Calculated properties

formula, symmetry, case, functional, remark, result
Y2SnSi, "Amm2, orthorhombic", -, r²SCAN, -, optical absorption per unit volume of a small spherical particle in water between 400 and 700 nm 12 μm²/μm³; optical absorption per unit volume of a small spherical particle in water between 700 and 1350 nm 7.7 μm²/μm³
SbAs3, "Pmm2, orthorhombic", -, r²SCAN, -, 4p-projected electron count per As site in the occupied bands 3.3; occupied As 4p band center relative to the Fermi level -3.73 eV
Sr3Se2S, Immm, -, r2SCAN+rVV10, -, second-order elastic constant C11 90.1 GPa; second-order elastic constant C12 15.9 GPa; second-order elastic constant C13 41.2 GPa; second-order elastic constant C22 115 GPa; second-order elastic constant C23 15.8 GPa; second-order elastic constant C33 90.1 GPa
CdZnSe2, R3m, Al on Zn's site, r2SCAN+rVV10 with HSE06 band edges, -, (0/+1) CTL above the VBM 1.71 eV; donor ionization energy (0/+1) 0.02 eV
"a-Ge–Se–S (43 at.% Ge, 40 at.% Se and 17 at.% S)", -, -, r2SCAN+rVV10, a learned potential made the glass; its conductivities tend to be high, Cahill-Watson-Pohl minimum thermal conductivity at T = 300 K 0.35 W m⁻¹ K⁻¹; Cahill–Pohl κ_min(T → ∞) 0.36 W m⁻¹ K⁻¹; longitudinal wave velocity 2.75 km s⁻¹; shear sound velocity 1.53 km s⁻¹
cinnabar-type HgSe, "P3221, trigonal", -, HSE06 + spin-orbit coupling, -, Seebeck tensor component S_aa at 900 K without doping -306 μV K⁻¹; intrinsic S_cc(900 K) -697 μV K⁻¹
Ta2CrFe, "Fm-3m, cubic", -, PET-OMat-S (machine-learned potential), -, atomic volume 14.5 A^3/atom
MnNi5Zn6, "Immm, orthorhombic", -, r²SCAN, -, atomic volume 12.0 A^3/atom
Cu(001) on top of CaMoO4(112), -, -, r2SCAN+rVV10, this method failed a lab check: a work of adhesion's change between two substrates, "work of separation 0.79 J m⁻²; min(W_sep, 2γ_metal) 0.79 J m⁻²; contact angle 127 °"
alpha-BaAlF5, -, T = 300 K, r²SCAN, -, κ_lat (a axis) 1.9 W m⁻¹ K⁻¹; lattice thermal conductivity κ_l in the b direction 1.5 W m⁻¹ K⁻¹; LTC along the c-axis 1.4 W m⁻¹ K⁻¹
Rb2Au2P2S6, "C2/m, monoclinic", -, r2SCAN+rVV10, -, closest P–S contact distance 1.98 Å; closest Au–S contact distance 2.30 Å; closest Rb–S contact distance 3.44 Å
Aurivillius-phase SrBi2Nb2O9, "Cmc21, orthorhombic", electrons, HSE06 + spin-orbit coupling, -, max. power factor/τ (T = 300 K) 8.6 ×10¹⁰ W/(m K² s); max. power factor/τ (T = 600 K) 18 ×10¹⁰ W/(m K² s); max. power factor/τ (T = 900 K) 29 ×10¹⁰ W/(m K² s)
Sr3Ca4Cd4Sb4Te5, "R-3m, rhombohedral", -, G₀W₀@r2SCAN (with r2SCAN's spin-orbit coupling added), -, calculated minimum direct band gap (G0W0+SOC) 1.19 eV; calculated energy difference between the lowest direct and fundamental quasiparticle gaps (G₀W₀ including spin–orbit coupling) 0.00 eV
SrMn6O11, Cmc21, at 300 K, r2SCAN+U, -, κ_lat (a axis) 5.0 W m⁻¹ K⁻¹; lattice thermal conductivity κ_l in the b direction 3.0 W m⁻¹ K⁻¹; LTC along the c-axis 3.5 W m⁻¹ K⁻¹
V3Mn4Al, "Pmmm, orthorhombic", -, r²SCAN, -, unscreened Drude plasma energy 3.78 eV; lowest unscreened intraband plasma energy over electric-field directions 3.59 eV; lowest volume plasmon energy E_p 16.13 eV; solar absorptivity of the opaque material 47 %; visible light transmittance of a 10 nm film 22 %; spectral width of the hyperbolic regime 0.00 eV
Fe(110) on top of rutile-structured TiO2(100), -, -, r2SCAN+rVV10, this method failed a lab check: a work of adhesion's change between two substrates, "work of separation 1.82 J m⁻²; min(W_sep, 2γ_metal) 1.82 J m⁻²; contact angle 111 °"
orthorhombic HfSi2(001) on top of β-Ta2N(11-2-1), -, -, r2SCAN+rVV10, -, work of separation 3.86 J m⁻²; minimum atom–atom distance between film and substrate 2.32 Å; work function of HfSi2 minus that of Ta2N 0.00 eV
LaZnAl, C2/m, -, r²SCAN, -, formation energy -0.48 eV/atom
Pd6Au5As, "Immm, orthorhombic", -, r²SCAN, -, net magnetic moment μ 0.00 μB per atom
RbK3Au2Sb2, Pm, -, r2SCAN + spin-orbit coupling, -, valence-band spin-splitting energy 0.00 meV; conduction-band spin splitting 0.00 meV; spin-splitting coefficient α for conduction electrons 0.22 eV Å
YZnSbO, P4/nmm, -, r²SCAN, -, E_above_hull 13 meV per atom; E_coh 4.61 eV/atom; calculated density 6.22 g/cc; formation energy per atom including spin-orbit coupling -1.864 eV/atom
romarchite (SnO), -, C replacing O, r2SCAN+rVV10 with HSE06 band edges, further charges may be stable, unpaired electron count at charge -1 1; unpaired electron count at charge -2 0.00
C17H17N3O3, "P-1, triclinic", -, r2SCAN+rVV10, -, 2p-projected electron count per C site in the occupied bands 2.7; mean energy of the filled carbon 2p states measured from the valence band edge -5.26 eV; 1s-projected electron count per H site in the occupied bands 0.7; mean energy of the filled hydrogen 1s states measured from the valence band edge -5.81 eV; 2p-projected electron count per O site in the occupied bands 4.5; mean energy of the filled oxygen 2p states measured from the valence band edge -4.30 eV
MgSn(CO3)2, "R-3, rhombohedral", -, r²SCAN, -, hole effective mass m_h* in the (001) plane 2.8 m_0; hole effective mass along the c axis 3.9 m_0